1. tetragonal Co2 Ga3 Ni1 (P4/mmm, tetragonal): r2SCAN unit-cell volume 69.98 Å³, number of atoms in the cell 6
2. tetragonal chromium monosilicide (P4/nmm, tetragonal): PET-OMat-S (machine-learned potential) unit-cell volume (4 atoms) 47.18 Å³, volume per atom 11.79 Å³
3. tetragonal Cd1 O2 Sn1 (P4mm, tetragonal): r2SCAN unit-cell volume 69.18 Å³, number of formula units Z 1
4. cubic Ge1 Hf1 O6 Sr2 (Fm3̄m, cubic): r2SCAN unit-cell volume 492.7 Å³, number of formula units Z 4, volume per atom 12.32 Å³